Compound & Space group & Functional & Colour CIELAB (L*) & Colour CIELAB (a*) & Colour CIELAB (b*) & Colour CIELAB (C*) \\
\hline
Lu$_{2}$Au$_{2}$Sn & P4$_{2}$/mnm & r²SCAN & 83 & -3 & 3 & 4 \\